First-principles data

Nb3 O24 P6 Y1 (space group No. 146)
functional: DFT-r2SCAN
high-frequency dielectric constant ε_∞: 3.23
ε_0 − ε_∞: 7.68
refractive index: 1.80
Δn: 0.038
normal-incidence reflectivity from ε_∞: 0.081
α_el: 50.7 Å³ per formula unit

Ag1 Ba1 Cl6 La1 (space group No. 163)
functional: r2SCAN+rVV10 shifted to the HSE06 gap
static refractive index n(0): 1.71
high-frequency dielectric constant ε_∞: 2.92
refractive index at 589 nm: 1.73
long-wavelength Δn: 0.006
Δn(589 nm): 0.006
Abbe number: 42